PET-OMat-S (machine-learned potential) gives Ta5Nb3Ru in Imm2 a unit cell volume (Z = 2) of 318.7 Å³.
r²SCAN+rVV10 gives Pb31BiTe32 in Pm-3m a cell volume V (64 atoms) of 2186 Å³ and a volume per atom of 34.15 Å³.
PET-OMat-S (machine-learned potential) gives AgNiAsI in R3m a cell volume (hexagonal axes, 12 atoms) of 268.2 Å³.
SevenNet-0 (machine-learned potential) gives the manganese germanide Mn₂Ge in P6₃/mmc a unit cell volume (Z = 2) of 76.70 Å³.
DFT-PBEsol gives BaSrZr2O6 in Fm-3m a unit cell volume of 575.4 Å³, a number of atoms in the cell of 40 and a volume per atom of 14.38 Å³.
HISS+SOC gives the Sr-Ca-Pt-Cd compound SrCaPt₂Cd in Imm2 a conventional cell volume (10 atoms) of 237.1 Å³ and a volume per atom of 23.71 Å³.
vdW-DF3-opt2 predicts that the Ca-Au-Ga compound CaAu₃Ga₂ in Cmmm has a cell volume of 233.8 Å³ and a number of formula units Z of 2.
DFT-r2SCAN gives the cesium potassium sodium hydride CsKNaH₃ in P2₁/m a unit cell volume (12 atoms) of 267.0 Å³.